| Crystal | Symmetry | Case | Method | Remark | Surface energy [J/m²] |
|---|---|---|---|---|---|
| Be2PdSc | Fm-3m, No. 225 | (311) surface plane | r²SCAN | - | 1.93 |
| Cu2K3F7 | I4/mmm, No. 139 | (001) surface plane, terminated by F over K | r²SCAN | - | 0.21 |
| La2PbSe4 | I-42d, No. 122 | (211) surface plane | r²SCAN | - | 0.54 |
| AlCuMn2 | P4/mmm, No. 123 | (110) surface plane | r²SCAN | - | 1.59 |
| Ti2Ge3 | Cmce, No. 64 | (130) surface plane | r²SCAN | - | 1.32 |
| Mn4BiCsTe3 | Amm2, No. 38 | (001) surface plane | r²SCAN+rVV10 | - | 0.21 |
| La3Si6N11 | P4bm, No. 100 | (100) surface plane, terminated by N over Si | r²SCAN | - | 2.40 |
| WTb16P15 | Im-3m, No. 229 | (100) surface plane | r²SCAN | - | 0.81 |
| Pt5Al | P4/mmm | (101) surface, 10.8 Å film | HSE | doubtful: it includes the strain energy of another functional's geometry | 1.65 |
| BeKBAs2 | I-4m2, No. 119 | (112) surface plane | r²SCAN+rVV10 | - | 0.26 |
| HgSnGeAs2 | Imma | (013) surface | r²SCAN+rVV10 | - | 0.56 |
| In3Tm10Sb3 | P-62m, No. 189 | (10-12) surface plane | r²SCAN+rVV10 | - | 1.26 |
| ScPdGa | Pnma | (210) surface | r²SCAN | - | 1.35 |
| 413 MAX phase Ti4AlN3 | - | (10-10) surface plane, terminated by a half-occupied layer of Ti4N2 over AlTi2N2 | r²SCAN | - | 2.85 |
| NiScAs | F-43m, No. 216 | (331) surface plane, ISPIN = 1 | r²SCAN | may be polar | 1.84 |
| OsMn2N | P-6m2, No. 187 | (10-12) surface plane, ISPIN = 1 | r²SCAN | - | 3.30 |